DFT results

| crystal | space group | method | result |
|---|---|---|---|
| orthorhombic CoSe2 | Pnnm | DFT-r2SCAN | bulk modulus 100 GPa |
| orthorhombic potassium vanadium chloride K2VCl6 | Pnnm | r2SCAN+U+rVV10 | energy above hull 0.0 meV/atom; density 2.54 g/cm³ |